DFT results

Formula	Space group	Theory	Result
Mg$_4$Cd$_3$O$_7$	#44	GGA-PBEsol	volume of the unit cell 380.6 Å³; number of atoms in the cell 28; volume per atom 13.59 Å³
CaLa2GeO	P4/mmm	GGA-PBEsol	volume of the unit cell 113.3 Å³; number of formula units Z 1; volume per atom 22.66 Å³